{"formula": "PdAl (Al → Sb substitution at 4 of 12 Al sites)", "xc": "r²SCAN", "remark": "it fails the test of stability", "volume change on forming from the elements [%]": -9.82, "heat of formation [eV/atom]": -0.646, "energy above competing phases [eV/atom]": 0.12}
{"formula": "Pd2Ga", "xc": "r²SCAN", "volume change on forming from the elements [%]": -10.7, "heat of formation [kJ/mol]": -189.3, "energy above competing phases [kJ/mol]": -10.2, "Young's modulus [GPa]": 135, "bulk modulus [GPa]": 165, "shear modulus [GPa]": 49}